Simulation summary

r2SCAN meta-GGA predicts that the (001) surface of Ta4Mo3Fe in Pmmm has a meta-GGA (r2SCAN) adsorption energy for *H of -0.98 eV, a meta-GGA (r2SCAN) adsorption energy for *Cl of -2.41 eV and an E_ads(H) − E_ads(Cl) (r2SCAN) of 1.44 eV.